Calculations on the point defect Sb_Ge in LiGeBO₄ [I4̄] with r2SCAN with HSE06 band edges (remark: further charges may be stable) yield a (+/-) level relative to the valence band maximum of 3.94 eV and a (+/-) level's depth below the conduction band minimum of 2.85 eV.

With HSE06, we obtain for La on Ba's site in BaMg5Bi4 [P-3m1] a (+/0) level relative to the valence band maximum of 0.59 eV and a donor ionization energy (+/0) of 0.00 eV.

With r2SCAN with HSE06 band edges, we obtain for the point defect Hᵢ in Ba₂Mg(BO₃)₂ [R3̄m] a (+/-) level relative to the valence band maximum of 3.37 eV and a (+/-) level's depth below the conduction band minimum of 3.24 eV.

With DD-RSH-CAM, we obtain for the point defect In_Zn in ZnAu₂F₈ [P2₁/c] a (+/0) level relative to the valence band maximum of 4.26 eV, a donor ionization energy (+/0) of 2.86 eV, an acceptor ionization energy (0/-) of 6.53 eV and a (0/-) level's depth below the conduction band minimum of 0.59 eV.

With HSE06, we obtain for the point defect V_O in scheelite-type calcium molybdate [I4₁/a] (remark: further charges may be stable) a (2+/+) level relative to the valence band maximum of 2.46 eV, a (2+/+) level's depth below the conduction band minimum of 2.60 eV, a (+/0) level relative to the valence band maximum of 3.72 eV and a donor ionization energy (+/0) of 1.34 eV.

With HSE06, we obtain for the point defect V_Ta in orthorhombic bismuth tantalate a (3-/5-) level relative to the valence band maximum of 2.48 eV and a (3-/5-) level's depth below the conduction band minimum of 1.98 eV.

Calculations on the point defect Ga_Ca in calcium selenogallate [Fddd] (site at 0.12 0.12 0.12, multiplicity 8, Wyckoff letter a) with r2SCAN with HSE06 band edges yield a (+/0) level relative to the valence band maximum of 0.86 eV, a donor ionization energy (+/0) of 2.17 eV, an acceptor ionization energy (0/-) of 1.02 eV and a (0/-) level's depth below the conduction band minimum of 2.01 eV.

Calculations on the point defect V_Zn in ZnGaAlO₄ [Imma] with DD-RSH-CAM yield a (-/2-) level relative to the valence band maximum of 3.00 eV and a (-/2-) level's depth below the conduction band minimum of 3.78 eV.